Calculated properties

When the Hf-Ni-Pd compound Hf₂Ni₂Pd in P4/mbm is calculated with DFT (r2SCAN), the unit cell volume is 155.0 Å³ and the number of atoms in the cell is 10.
We ran MACE-MPA-0 (machine-learned potential) on NbC (niobium carbide) in P6₃/mmc and found that its volume of the unit cell (4 atoms) is 52.88 Å³.
When μ-phase Ni₆Ta₇ is calculated with HSE12s, the volume of the conventional unit cell (hexagonal axes, Z = 3) is 554.8 Å³.
We ran DFT (r2SCAN) on the Ti-Zn-Ga compound Ti₅Zn₄Ga in P4/mmm and found that its volume of the unit cell (Z = 1) is 152.2 Å³.
We ran DFT (r2SCAN) on Sr₂Cu₂CmRuO₉ in P3m1 and found that its volume of the conventional unit cell (15 atoms) is 173.7 Å³ and its volume per atom is 11.58 Å³.
When NaLaTiO4 in P4/nmm is calculated with hybrid DFT (HSE06), the unit cell volume is 185.4 Å³ and the number of formula units Z is 2.
When Zr₂Rh₆B (zirconium rhodium boride) in Fm-3m is calculated with DFT (r2SCAN), the cell volume is 514.8 Å³ and the number of formula units Z is 4.
When B2 AuZn in Pm-3m is calculated with DFT (PBE), the volume of the unit cell is 32.39 Å³ and the number of formula units Z is 1.
When alpha-quartz SiO2 in P3221 is calculated with r²SCAN+D3(BJ), the unit cell volume (9 atoms) is 111.0 Å³ and the volume per atom is 12.34 Å³.
We ran rVV10 on GdFClI in R3m and found that its volume of the unit cell (hexagonal axes, Z = 3) is 305.4 Å³ and its volume per atom is 25.45 Å³.
We ran rVV10 on C₂H₆S₂ in P2₁2₁2₁ and found that its volume of the unit cell (40 atoms) is 443.2 Å³.
We ran DFT (PBE) on HfSi₃C₂Ge₂ in P3m1 and found that its unit cell volume is 120.3 Å³, its number of formula units Z is 1 and its volume per atom is 15.04 Å³.
We ran DFT (r2SCAN) on the Pt-Ag-Cu compound PtAgCu₂ in I-4m2 and found that its cell volume V (8 atoms) is 111.7 Å³.
We ran DFT (PBEsol) on BiRh₂AsS₂ in P2₁ and found that its volume of the conventional unit cell is 210.9 Å³ and its number of formula units Z is 2.
When Li₂CuF₄ (lithium copper fluoride) in P2₁/c is calculated with DFT (PBE), the cell volume is 143.6 Å³, the number of formula units Z is 2 and the volume per atom is 10.26 Å³.
When NaCl-type SnTe is calculated with DFT (PBEsol), the cell volume V (8 atoms) is 248.8 Å³.
When the Ru-Cu-Ga compound RuCu₃Ga₅ in I-4m2 is calculated with CHGNet 0.3.0 (machine-learned potential) (remark: doubtful: it relaxed to a cell whose proportions differ from the given one's by over 8%), the volume of the unit cell is 293.8 Å³, the number of atoms in the cell is 18 and the volume per atom is 16.32 Å³.
When Ir₃Ge₄ (iridium germanide) in R-3m is calculated with MACE-MPA-0 (machine-learned potential), the conventional cell volume (hexagonal axes) is 356.1 Å³, the number of atoms in the cell is 21 and the volume per atom is 16.96 Å³.
We ran DFT (PBEsol) on RbLaS2 in R-3m and found that its cell volume (hexagonal axes, 12 atoms) is 356.8 Å³.
We ran DFT (PBEsol) on the Hf-Pd compound Hf₅Pd in Cmmm and found that its unit cell volume (12 atoms) is 241.8 Å³.
When Cd₃MgSe₂Te₂ in P3m1 is calculated with WC, the cell volume (8 atoms) is 246.2 Å³.
We ran rigid-ion Morse (force field) on LiAlO₂ (lithium aluminum oxide) in P3m1 and found that its unit cell volume is 38.73 Å³ and its number of formula units Z is 1.
We ran revTPSS on B2 AlCo in Pm-3m and found that its unit cell volume (2 atoms) is 22.46 Å³.
We ran DFT (PBEsol) on Lu2ZrTiO7 in Imma and found that its conventional cell volume (Z = 4) is 525.4 Å³.
We ran SevenNet-l3i5 (machine-learned potential) on cubic perovskite ZrSrO₃ and found that its volume of the unit cell (5 atoms) is 73.94 Å³ and its volume per atom is 14.79 Å³.
When Li₂OsCl₆ (lithium osmium chloride) in R-3 is calculated with r²SCAN+D3(BJ), the unit cell volume (hexagonal axes, 27 atoms) is 562.3 Å³.
When BaCrN2 in Cmce is calculated with DFT (r2SCAN), the cell volume is 519.4 Å³, the number of atoms in the cell is 32 and the volume per atom is 16.23 Å³.
We ran MACE-MPA-0 (machine-learned potential) on Sn₂SO₃ in R-3m and found that its cell volume V (hexagonal axes) is 615.2 Å³ and its number of formula units Z is 6.
We ran hybrid DFT (HSE06) on NiSi2 in Fm-3m and found that its unit cell volume (12 atoms) is 156.1 Å³ and its volume per atom is 13.01 Å³.
We ran r²SCAN+D3(BJ) on MgPt5As in P4/mmm and found that its volume of the unit cell (Z = 1) is 109.4 Å³.
We ran DFT (r2SCAN) on the Y-Co-Al compound Y₃CoAl₃ in Cmcm and found that its unit cell volume (Z = 4) is 625.0 Å³ and its volume per atom is 22.32 Å³.
When NaScSe₂ (sodium scandium selenide) in R-3m is calculated with DFT (PBEsol), the unit cell volume (hexagonal axes, 12 atoms) is 269.7 Å³.